PET-OMat-S+D3(BJ) (machine-learned potential) gives RbKBrI in P4/mmm (+0.8% (110) biaxial strain) a ΔE vs. the undeformed cell of 0.593 meV/atom and a half-trace of the in-plane stress tensor (compression negative) of 0.269 GPa.
DFT-PBEsol gives MgMoN2 in P63/mmc (+2% uniaxial strain along [0001]) a ΔE vs. the undeformed cell of 5.808 meV/atom and a uniaxial normal stress (compression negative) of 9.899 GPa.
r²SCAN+D3(BJ)-ATM+SOC gives Ba2WO5 in Pnma ([001] axis strained uniaxially by +3%) a ΔE vs. the undeformed cell of 5.290 meV/atom and a uniaxial normal stress (compression negative) of 3.655 GPa.
DFT-PBEsol predicts that Be4Se3O in P-43m ([110] axis strained uniaxially by -1%) has a ΔE vs. the undeformed cell of 0.769 meV/atom and a uniaxial normal stress (compression negative) of -1.738 GPa.
SCAN+rVV10 gives zircon-type hafnium silicate ([001] axis strained uniaxially by +1.5%) a ΔE vs. the undeformed cell of 2.788 meV/atom and a uniaxial normal stress (compression negative) of 5.788 GPa.
r²SCAN+D3(BJ) predicts that CuAu-ordered copper aluminum diselenide (ε = +1.6% along [110], all other strain components zero) has a ΔE vs. the undeformed cell of 1.272 meV/atom and a uniaxial normal stress (compression negative) of 1.189 GPa.
PET-OMAD-S (machine-learned potential) predicts that α-molybdenum diboride (ε = +1% along [1-100], all other strain components zero) has a ΔE vs. the undeformed cell of 1.512 meV/atom and a uniaxial normal stress (compression negative) of 5.777 GPa.
DFT-r2SCAN predicts that Cd4SSeTe2 in P-42m (+4.5% [001]/[100] shear strain) has a ΔE vs. the undeformed cell of 3.963 meV/atom and a shear stress τ of 0.913 GPa.
DFT-PBEsol gives Al3InSe4 in Pm-3m ([110] axis strained uniaxially by +0.8%) a ΔE vs. the undeformed cell of 0.196 meV/atom and a uniaxial normal stress (compression negative) of 0.335 GPa.
DFT-PBEsol gives Sc4In2GaN7 in I4mm (+2.4% uniaxial strain along [001], other dimensions held) a ΔE vs. the undeformed cell of 5.947 meV/atom and a uniaxial normal stress (compression negative) of 6.902 GPa.
rVV10 predicts that B3N2As in R32 (-2.25% biaxial (0001) strain at constant perpendicular cell length) has a ΔE vs. the undeformed cell of 16.21 meV/atom and a half-trace of the in-plane stress tensor (compression negative) of -9.107 GPa.
DFT-PBEsol predicts that CdCN2 in R-3m (+0.75% uniaxial strain along [1-100]) has a ΔE vs. the undeformed cell of 0.153 meV/atom and a uniaxial normal stress (compression negative) of 0.596 GPa.